formula	space group	method	result
CrCoIrPdPtZn3	P4/nmm	DFT (r2SCAN)	cell volume V (Z = 4) 432.3 Å³
RbK2TaSe4	I-42m	DFT (r2SCAN)	cell volume V (16 atoms) 601.0 Å³
ScAg2Al5	Pmma	DFT (r2SCAN)	unit cell volume (Z = 2) 268.6 Å³
FeTi4Sn3O16	C2/m	r²SCAN+U	unit cell volume (48 atoms) 530.4 Å³
MgV2S2O4	C2/m	DFT (r2SCAN)	cell volume (Z = 2) 287.0 Å³
Mg2SnS4	Fd-3m	LAK	unit cell volume (Z = 8) 1202 Å³; volume per atom 21.47 Å³
KMg2F5	Immm	PET-MAD-S 1.6 (machine-learned potential)	conventional cell volume (16 atoms) 183.9 Å³
Ga5AlN6	P31m	DFT-PBEsol	unit cell volume (12 atoms) 134.7 Å³; volume per atom 11.23 Å³
LaCuAuGe2	I-4m2	PBEsol+D3(BJ)	cell volume V 183.5 Å³; number of atoms in the cell 10
Cd2Sn2S3Se	Cm	SevenNet-l3i5 (machine-learned potential)	unit cell volume 377.0 Å³; number of atoms in the cell 16; volume per atom 23.56 Å³
RbKCuAuCl2Br4	I-4m2	DFT (r2SCAN)	unit cell volume 593.3 Å³; number of atoms in the cell 20
SnGe5Si2	R3m	DFT (LDA)	conventional cell volume (hexagonal axes) 539.9 Å³; number of atoms in the cell 24